DFT results

Compound  Symmetry  Functional  Energy above hull (E_hull) [meV/atom]  Cohesive energy [eV per atom]  Density of states at the Fermi level [per eV per atom]  Unrenormalized Sommerfeld coefficient γ_0 [mJ/(mol K²)]  Calculated density [g/cc]
YSeS  P21/c  r²SCAN  51  5.10  0.06  0.42  5.12